According to GGA-PBEsol, CaAl2Si2-type BaCd2As2 [P-3m1, trigonal] has a unit cell volume (Z = 1) of 133.6 Å³ and a volume per atom of 26.72 Å³. At the HSE level, In5AlAs2P4 [P1, triclinic] shows a conventional cell volume of 306.7 Å³ and a number of formula units Z of 1. According to r2SCAN+rVV10, Rb2TiBr4F2 [I4/mmm, tetragonal] has a volume of the unit cell (Z = 2) of 507.8 Å³. According to SOGGA11, Cu2ZrAs2 [P-3m1] has a unit-cell volume of 89.54 Å³ and a number of atoms in the cell of 5. At the GGA-PBE level, Al2Ga2SiO8 [C2/m, monoclinic] shows a volume of the unit cell (Z = 2) of 267.1 Å³. At the MACE-MPA-0 (machine-learned potential) level, Ba2ScTaO6 [P4/mmm, tetragonal] shows a volume of the unit cell (Z = 1) of 145.0 Å³ and a volume per atom of 14.50 Å³. At the r²SCAN level, BaCa3Rh [Imm2, orthorhombic] shows a cell volume (Z = 4) of 748.2 Å³ and a volume per atom of 37.41 Å³. At the GGA-PBEsol level, BaHfIr6Si4 [P6/mmm] shows a unit cell volume of 195.6 Å³ and a number of formula units Z of 1. According to r²SCAN, BeCdHgSe3 [P3m1, trigonal] has a unit cell volume of 149.6 Å³ and a number of atoms in the cell of 6. According to GGA-PBEsol, In4S4TeSe [Imm2, orthorhombic] has a cell volume of 616.1 Å³, a number of formula units Z of 2 and a volume per atom of 30.80 Å³. At the r2SCAN+rVV10 level, Sr4SbAs [P4/mmm] shows a volume of the conventional unit cell of 218.5 Å³ and a number of atoms in the cell of 6. According to r2SCAN+U, BaVOF4 [Fdd2] has a conventional cell volume (112 atoms) of 1602 Å³. According to PET-OMAD-S (machine-learned potential), Sn2GeSi [Pmm2, orthorhombic] has a volume of the conventional unit cell of 110.2 Å³ and a number of formula units Z of 1. According to GGA-PBEsol, Ti3Pt2CuO [Fd-3m, cubic] has a cell volume of 1476 Å³ and a number of formula units Z of 16. At the rigid-ion Morse (force field) level, GeSi3O8 [C2/m] shows a unit cell volume of 206.6 Å³ and a number of formula units Z of 2. At the r2SCAN+U+rVV10 level, Na2Ni3O7 [P-1, triclinic] shows a unit cell volume of 253.7 Å³ and a number of formula units Z of 2.